{"compound": "Au4Sn2Se3STe2", "space_group": "No. 1", "method": "PBEsol", "unit-cell volume [Å³]": 321.9, "number of formula units Z": 1}
{"compound": "demicheleite-(Cl) (BiSCl)", "space_group": "Pnma", "method": "r²SCAN+D3", "unit-cell volume [Å³]": 309.7, "number of atoms in the cell": 12, "volume per atom [Å³]": 25.81}
{"compound": "LiPt2Cd", "space_group": "Fm-3m", "method": "r2SCAN", "unit-cell volume [Å³]": 246.1, "number of formula units Z": 4}
{"compound": "SrMgAuGe2", "space_group": "No. 119", "method": "PBEsol", "unit-cell volume (10 atoms) [Å³]": 212.3}